DFT results

formula	space group	functional	result
CaPdAuGe2	I-4m2	r2SCAN meta-GGA	DOS at EF with SOC 0.42 per eV per atom
orthorhombic Sn₃Au₈La₃	Immm, orthorhombic	r2SCAN meta-GGA	DOS at EF with SOC 0.42 per eV per atom
cubic Hf₄AuS₈	F4̄3m, cubic	r2SCAN meta-GGA	DOS at EF with SOC 0.28 per eV per atom
tetragonal Pt₉CoCr₂	P4/mmm, tetragonal	r2SCAN meta-GGA	DOS at EF with SOC 1.05 per eV per atom; E_coh (SOC) 5.08 eV/atom
RhPtGe4	C2/c	r2SCAN meta-GGA	DOS at EF with SOC 0.33 per eV per atom
monoclinic AgBaTeSe₃	P2₁/m, monoclinic	r²SCAN+rVV10	DOS at EF with SOC 0.21 per eV per atom
tetragonal AuLa₂Sr	P4mm, tetragonal	r2SCAN meta-GGA	DOS at EF with SOC 0.88 per eV per atom
monoclinic Hg₃K₆Rb₂O	C2/m, monoclinic	r2SCAN meta-GGA	DOS at EF with SOC 0.60 per eV per atom
monoclinic Sn₃AuLa₃	C2/m, monoclinic	r2SCAN meta-GGA	DOS at EF with SOC 0.46 per eV per atom
tetragonal Pt₃NbY₂Si₄	P4̄m2, tetragonal	r2SCAN meta-GGA	DOS at EF with SOC 0.39 per eV per atom; E_coh (SOC) 5.89 eV/atom
hexagonal GaHfPd₂	P6₃/mmc, hexagonal	r2SCAN meta-GGA	DOS at EF with SOC 0.54 per eV per atom
monoclinic BiInCa₂As	P2₁/m, monoclinic	r²SCAN+rVV10	DOS at EF with SOC 0.16 per eV per atom
tetragonal RuLaSb₂	P4/nmm, tetragonal	r²SCAN+rVV10	DOS at EF with SOC 0.43 per eV per atom
orthorhombic Ir₂Mg₂B	Cmmm, orthorhombic	r2SCAN meta-GGA	DOS at EF with SOC 0.17 per eV per atom; E_coh (SOC) 4.98 eV/atom
WMo5	C2/m	r2SCAN meta-GGA	DOS at EF with SOC 0.53 per eV per atom
orthorhombic Pu₂Cs₂F₇	Cmmm, orthorhombic	r2SCAN meta-GGA	DOS at EF with SOC 0.69 per eV per atom
tetragonal IrMnYGe₂	I4̄m2, tetragonal	r2SCAN meta-GGA	DOS at EF with SOC 0.34 per eV per atom
Pd6Au3Al	P21/m	r2SCAN meta-GGA	DOS at EF with SOC 0.49 per eV per atom
monoclinic Eu₄AmO₁₀B₃	Cm, monoclinic	r2SCAN meta-GGA	DOS at EF with SOC 0.94 per eV per atom
trigonal Os₂FeK₃O₉	P3̄m1, trigonal	r²SCAN+U	DOS at EF with SOC 0.30 per eV per atom
orthorhombic Ta₄CrSe₄	Pbam, orthorhombic	r²SCAN+rVV10	DOS at EF with SOC 0.21 per eV per atom
tetragonal TlHg₂Li₃	P4/mmm, tetragonal	r2SCAN meta-GGA	DOS at EF with SOC 0.29 per eV per atom
monoclinic Sn₃Ti₂Zr₄C₃	C2/c, monoclinic	r2SCAN meta-GGA	DOS at EF with SOC 0.39 per eV per atom
tetragonal Sn₄ZnAu₃Ba₂	P4̄m2, tetragonal	r2SCAN meta-GGA	DOS at EF with SOC 0.37 per eV per atom
VFeCoIr	Pmmm	r2SCAN meta-GGA	DOS at EF with SOC 0.73 per eV per atom; E_coh (SOC) 5.31 eV/atom
monoclinic CuRuSb₆	C2/m, monoclinic	r²SCAN+rVV10	DOS at EF with SOC 0.37 per eV per atom
tetragonal Zn₄Th	I4/mmm, tetragonal	r2SCAN meta-GGA	DOS at EF with SOC 0.41 per eV per atom
tetragonal SnGa₂La₂	P4/mbm, tetragonal	r2SCAN meta-GGA	DOS at EF with SOC 0.39 per eV per atom
monoclinic PtLa₄Se₂S	P2/m, monoclinic	r²SCAN+rVV10	DOS at EF with SOC 0.60 per eV per atom
orthorhombic ZnIr₂Ta	Pmmm, orthorhombic	r2SCAN meta-GGA	DOS at EF with SOC 0.44 per eV per atom; E_coh (SOC) 6.01 eV/atom
rhombohedral Pt₇SrBa₂B₂	R3̄m, rhombohedral	r2SCAN meta-GGA	DOS at EF with SOC 0.19 per eV per atom
tetragonal PdNb₂Ta	P4mm, tetragonal	r2SCAN meta-GGA	DOS at EF with SOC 0.99 per eV per atom